At the r2SCAN meta-GGA level, Ag1 Ga1 La2 S5 (Cmc2_1) shows a centroid of the occupied Ga 4s PDOS (E_VBM = 0) of -7.68 eV, a Ga 4p PDOS per atom integrated over occupied states of 1.7, a S 3p PDOS per atom integrated over occupied states of 4.7 and a centroid of the occupied S 3p PDOS (E_VBM = 0) of -2.39 eV.